monoclinic Al2 Ba2 Cu1 F14 Mn1 in #15 by r²SCAN+U → quadrupole coupling size (Cu) 111 MHz, highest NQR line (Cu) 58.9 MHz, field gradient Vzz (Mn) 3.98 ×10²¹ V/m², field gradient's asymmetry (Mn) 0.98, quadrupole coupling size (Mn) 31.8 MHz, highest NQR line (Mn) 8.43 MHz
orthorhombic Rh5 Ta3 in #65 by DFT-r2SCAN → energy of formation -0.57 eV per atom
I4/m Nb4N5(100) on P63mc InN(0001)A by r²SCAN+rVV10 (remark: this method failed a lab check: work of separation) → work of separation 2.70 J/m²
orthorhombic As1 Co1 Sc2 in #38, (010) in-plane biaxial strain of +2.4% by PBEsol+DMFT → largest lasting moment of a d shell in the paramagnet 0.247 μB, largest instantaneous moment of a d shell 1.454 μB, mass enhancement of the quasiparticles 1.414